DFT results

Sr$_3$CaRu$_2$O$_9$ (P2$_1$/c, #14) / r2SCAN / volume of the unit cell (60 atoms) 787.2 Å³
La$_2$WMoC$_3$ (Cm, #8) / PET-OMAD-S (machine-learned potential) / volume of the unit cell (Z = 2) 227.0 Å³ / volume per atom 16.21 Å³